Computed values

At the r²SCAN level, tetragonal Cu3Al in #139 shows an energy above hull of 2 meV/atom, a cohesive energy of 4.01 eV/atom, a states at Fermi level of 0.30 per eV per atom, an unenhanced Sommerfeld coefficient of 2.84 mJ/(mol K²) and a density of 7.50 g/cm³.

According to PET-OMAD-S (machine-learned potential), tetragonal MgGa2SiN4 in #121 has a lowest optical phonon at the zone centre (negative if imaginary) of 195.6 cm⁻¹, a mean linear thermal expansion coefficient at 300 K of 4.169 10⁻⁶/K, a mean Grüneisen parameter at 300 K of 0.880, a heat capacity at constant pressure at 300 K of 134.56 J/(mol K) and an entropy at 298.15 K of 114.72 J/(mol K).

According to PBEsol+DMFT, BaMoFeP2 in I-4m2 has an electronic heat capacity coefficient γ of 35.245 mJ/(mol K²).

At the r²SCAN+rVV10 level, KMgBi in P4/nmm shows a vibrational entropy (50 K) of 21.6 J/(mol K), a vibrational entropy (100 K) of 53.4 J/(mol K), a vibrational entropy (200 K) of 97.5 J/(mol K), a vibrational entropy (298 K) of 125.7 J/(mol K), a vibrational entropy (600 K) of 177.0 J/(mol K) and a vibrational entropy (1000 K) of 215.1 J/(mol K).

At the r²SCAN level, TiRh5Zn2 in I4/mmm shows an energy above hull of 39 meV/atom, a cohesive energy of 4.89 eV/atom, a states at Fermi level of 0.47 per eV per atom, an unenhanced Sommerfeld coefficient of 8.80 mJ/(mol K²) and a density of 10.52 g/cm³.

At the r²SCAN, harmonic, at constant volume level, tetragonal Be4SiO3N2 in #119 shows a harmonic heat capacity at 298 K by r2SCAN of 126 J/(mol K).

At the r²SCAN level, monoclinic Li2MnCrSe4 in #10 shows an energy above hull of 18 meV/atom, a cohesive energy of 3.55 eV/atom, a states at Fermi level of 0.25 per eV per atom, an unenhanced Sommerfeld coefficient of 4.72 mJ/(mol K²) and a density of 4.83 g/cm³.

According to GGA-PBEsol, MgLaAgP2 in P3m1 has a heat capacity at constant pressure at 300 K of 117.15 J/(mol K), an entropy at 298.15 K of 157.95 J/(mol K) and a long-wavelength refractive index (mean over directions) of 3.663.

According to r²SCAN, half-Heusler TiPtGe in F-43m has a vibrational entropy (50 K) of 7.2 J/(mol K), a vibrational entropy (100 K) of 27.0 J/(mol K), a vibrational entropy (200 K) of 64.5 J/(mol K), a vibrational entropy (298 K) of 90.9 J/(mol K), a vibrational entropy (600 K) of 141.0 J/(mol K) and a vibrational entropy (1000 K) of 178.8 J/(mol K).

According to r²SCAN, orthorhombic NbPt3 in #59 has a vibrational entropy (50 K) of 17.2 J/(mol K), a vibrational entropy (100 K) of 56.4 J/(mol K), a vibrational entropy (200 K) of 115.2 J/(mol K), a vibrational entropy (298 K) of 152.8 J/(mol K), a vibrational entropy (600 K) of 221.2 J/(mol K) and a vibrational entropy (1000 K) of 271.6 J/(mol K).

According to PBEsol+DMFT, ReNiSn in P-43m (at 15 GPa) has an electronic heat capacity coefficient γ of 8.379 mJ/(mol K²).

According to r²SCAN, monoclinic Ag3BrF5 in #12 has an energy above hull of 50 meV/atom, a cohesive energy of 2.70 eV/atom, a states at Fermi level of 0.25 per eV per atom, an unenhanced Sommerfeld coefficient of 5.22 mJ/(mol K²) and a density of 5.57 g/cm³.

At the r²SCAN+U+rVV10 level, RbCuBr3 in I4/mmm shows an energy above hull of 0.0 meV/atom, a states at Fermi level of 0.08 per eV per atom, an unenhanced Sommerfeld coefficient of 0.95 mJ/(mol K²) and a density of 4.61 g/cm³.

According to r²SCAN, cubic Dy4RhCd in #216 has an energy above hull of 0.0 meV/atom, a states at Fermi level of 0.74 per eV per atom, an unenhanced Sommerfeld coefficient of 10.50 mJ/(mol K²) and a density of 9.32 g/cm³.

According to PBEsol+DMFT, orthorhombic Pt2Co5NiGe4 in #42 has an electronic heat capacity coefficient γ of 68.87 mJ/(mol K²).

According to r²SCAN, YHf5N6 in C2/m has an energy above hull of 43 meV/atom, a cohesive energy of 7.28 eV/atom, a states at Fermi level of 0.28 per eV per atom, an unenhanced Sommerfeld coefficient of 7.8 mJ/(mol K²), a density of 12.3 g/cm³ and a formation energy with spin-orbit coupling of -1.890 eV/atom.

At the r²SCAN+rVV10 level, rhombohedral Tl3SbS3 in #160 shows a vibrational entropy (50 K) of 88.9 J/(mol K), a vibrational entropy (100 K) of 169.4 J/(mol K), a vibrational entropy (200 K) of 272.3 J/(mol K), a vibrational entropy (298 K) of 338.1 J/(mol K), a vibrational entropy (600 K) of 457.8 J/(mol K) and a vibrational entropy (1000 K) of 546.0 J/(mol K).

At the r²SCAN level, trigonal CeCuAsH in #164 shows an energy above hull of 0.0 meV/atom, a cohesive energy of 4.20 eV/atom, a states at Fermi level of 0.13 per eV per atom, an unenhanced Sommerfeld coefficient of 1.20 mJ/(mol K²) and a density of 7.11 g/cm³.

According to r²SCAN, Ni3Cu3Ga2 in Pmmm has an energy above hull of 12 meV/atom, a cohesive energy of 4.14 eV/atom, a states at Fermi level of 0.29 per eV per atom, an unenhanced Sommerfeld coefficient of 5.36 mJ/(mol K²) and a density of 9.13 g/cm³.

According to PBEsol+DMFT, monoclinic ordered Ta2.5Nb0.5Te4 in #6 has an electronic heat capacity coefficient γ of 9.212 mJ/(mol K²).

At the r²SCAN level, hexagonal YNiBi in #186 shows an energy above hull of 99 meV/atom, a cohesive energy of 4.34 eV/atom, a states at Fermi level of 0.08 per eV per atom, an unenhanced Sommerfeld coefficient of 0.60 mJ/(mol K²), a density of 9.06 g/cm³ and a formation energy with spin-orbit coupling of -0.620 eV/atom.

At the r²SCAN level, rhombohedral Ca3Pd7B2 in #166 shows an energy above hull of 22 meV/atom, a cohesive energy of 4.60 eV/atom, a states at Fermi level of 0.19 per eV per atom, an unenhanced Sommerfeld coefficient of 5.4 mJ/(mol K²) and a density of 7.41 g/cm³.

According to r²SCAN+rVV10, orthorhombic Y3SbP in #62 has an energy above hull of 42 meV/atom, a cohesive energy of 5.20 eV/atom, a states at Fermi level of 0.55 per eV per atom, an unenhanced Sommerfeld coefficient of 6.50 mJ/(mol K²), a density of 5.39 g/cm³ and a formation energy with spin-orbit coupling of -1.327 eV/atom.

At the r²SCAN level, triclinic Ni2Pd4Cu in #1 shows an energy above hull of 50 meV/atom, a cohesive energy of 4.23 eV/atom, a states at Fermi level of 0.70 per eV per atom, an unenhanced Sommerfeld coefficient of 11.55 mJ/(mol K²) and a density of 10.71 g/cm³.

According to PBEsol+DMFT, α-TiAu (+1.6% strain applied along the [001] axis) has an electronic heat capacity coefficient γ of 2.926 mJ/(mol K²).

At the r²SCAN level, Fe65Ge35 glass (remark: a learned potential made the glass) shows a vibrational entropy at 300 K of 3.91 k_B per atom and a zero-point energy of 33.0 meV/atom.

According to GGA-PBEsol, CaLaAgCu in F-43m has a lowest optical phonon at the zone centre (negative if imaginary) of 60.73 cm⁻¹, a mean linear thermal expansion coefficient at 300 K of 15.56 10⁻⁶/K, a mean Grüneisen parameter at 300 K of 1.439, a heat capacity at constant pressure at 300 K of 101.56 J/(mol K) and an entropy at 298.15 K of 186.64 J/(mol K).

At the r²SCAN level, orthorhombic GdCu2 in #74 shows an energy above hull of 0.0 meV/atom, a cohesive energy of 4.14 eV/atom, a states at Fermi level of 0.54 per eV per atom, an unenhanced Sommerfeld coefficient of 3.84 mJ/(mol K²) and a density of 8.77 g/cm³.

At the PBEsol+DMFT level, W6Fe7 μ phase shows an electronic heat capacity coefficient γ of 90.09 mJ/(mol K²).

At the r²SCAN+DMFT at 600 K with a fixed double counting level, Ta5Ge3 in I4/mcm shows a magnetic ions' share of the states at the poorer edge of the gap by DMFT, taken as 0 if there is no gap or a wide band sets it of 0.00 % and an electronic heat capacity coefficient by DMFT of 7.28 mJ/(mol K²).

According to r²SCAN, tetragonal ScPd6Au in #123 has an energy above hull of 18 meV/atom, a cohesive energy of 4.48 eV/atom, a states at Fermi level of 0.86 per eV per atom, an unenhanced Sommerfeld coefficient of 16.16 mJ/(mol K²), a density of 11.7 g/cm³ and a formation energy with spin-orbit coupling of -0.476 eV/atom.

According to PBEsol+DMFT, orthorhombic TaNb3Ir5 in #44 has an electronic heat capacity coefficient γ of 12.321 mJ/(mol K²).